trigonal Ge2PbSn (space group P3m1) by r2SCAN → N(E) within ~0.4 eV of EF 0.099 states/eV per atom
monoclinic Si2C (disilicon carbide) (space group P2/m) by LDA → N(E) within ~0.4 eV of EF 0.116 states/eV per atom
monoclinic ordered Hf0.5Zr0.5Ta0.5Nb0.5Sn (space group C2) by r2SCAN+SOC → N(E) within ~0.4 eV of EF 0.522 states/eV per atom
D022 niobium trialuminide (space group I4/mmm), substitutional Cd on the Al site (site 2 of 2), substituted fraction x = 1/27 by HSEsol → N(E) within ~0.4 eV of EF 0.176 states/eV per atom
cubic Ba2O6RuZr (space group Fm-3m) by r2SCAN → N(E) within ~0.4 eV of EF 0.249 states/eV per atom, spin polarization near the Fermi level -99.53 %, maximum local spin moment 1.267 μ_B
cubic Ge6Ni7Zr4 (space group Im-3m) by TPSS → N(E) within ~0.4 eV of EF 0.768 states/eV per atom
trigonal NbSe4Te4W3 (space group P3m1) by r2SCAN+rVV10 (remark: doubtful) → N(E) within ~0.4 eV of EF 0.244 states/eV per atom
orthorhombic O8Ta3 (space group Pmma) by HSE06 → N(E) within ~0.4 eV of EF 0.316 states/eV per atom
monoclinic PtSe6SnV (space group Cm), ferromagnetic (110) sheets with alternating magnetization by rVV10 → N(E) within ~0.4 eV of EF 0.556 states/eV per atom, maximum local spin moment 1.325 μ_B, energy difference E − EFM (reference initialized as FM) 40.13 meV per V atom
Si6C (space group I-4m2) by GFN1-xTB (tight binding) → N(E) within ~0.4 eV of EF 0.046 states/eV per atom
tetragonal Hf2N (dihafnium nitride) (space group P4_2/mnm) by r2SCAN+SOC → N(E) within ~0.4 eV of EF 0.380 states/eV per atom
alpha-Ti (space group P63/mmc), Rh substituting for Ti, 1 in 36 by r2SCAN → N(E) within ~0.4 eV of EF 1.176 states/eV per atom
hexagonal MoN3Nb2 (space group P6_3/mmc) by HSE06 → N(E) within ~0.4 eV of EF 0.304 states/eV per atom
tetragonal CuPd12Sb3 (space group P4/mmm), neutral Pd vacancy (site 5 of 5), supercell size: 32 atoms by BEEF-vdW → N(E) within ~0.4 eV of EF 0.536 states/eV per atom
trigonal HfS2Te2W (space group P-3m1), lattice fixed to that of WMoS2Te2 by HSE06+D3(BJ) → N(E) within ~0.4 eV of EF 0.404 states/eV per atom
FeCoPd4Ni10 (space group C2/m), +1% uniaxial strain along [010] by HSE03 → N(E) within ~0.4 eV of EF 0.381 states/eV per atom, spin polarization near the Fermi level -42.27 %, maximum local spin moment 3.402 μ_B
rhombohedral NbO12P6 (space group R-3), +2.4% (0001) biaxial strain, out-of-plane dimension fixed by r2SCAN+D3(BJ) → N(E) within ~0.4 eV of EF 0.289 states/eV per atom, strain energy 0.943 meV/atom, direction-averaged in-plane stress σip (positive for tension) 0.780 GPa
trigonal CSi10Sn5 (space group P3m1) by HSE06 → N(E) within ~0.4 eV of EF 0.108 states/eV per atom
orthorhombic CuSc2Si3 (space group Fmmm), substitutional Pt on the Cu site, substituted fraction x = 1/6 by r2SCAN+SOC → N(E) within ~0.4 eV of EF 0.347 states/eV per atom
Ba3Ag3Cd2InGe6 (space group F222) by PBEsol+D3(BJ) → N(E) within ~0.4 eV of EF 0.279 states/eV per atom
tetragonal ordered Ba1.5Sr0.5NiPO6 (space group P-4m2) by v2-sregTM → N(E) within ~0.4 eV of EF 0.489 states/eV per atom, spin polarization near the Fermi level -51.24 %, maximum local spin moment 1.713 μ_B
ScCuIn (space group P63/mmc), Hf substituting for Sc, 1 in 12 by LDA → N(E) within ~0.4 eV of EF 0.688 states/eV per atom
YCu2Ga2 (space group I4/mmm), neutral Y vacancy, 25-atom cell by PBEsol → N(E) within ~0.4 eV of EF 0.491 states/eV per atom
tetragonal Al3B2Ru4 (space group P4/mmm), substitutional Ge on the Al site (next to 2 Al, 4 B and 8 Ru), substituted fraction x = 1/12 by r2SCAN+SOC → N(E) within ~0.4 eV of EF 0.246 states/eV per atom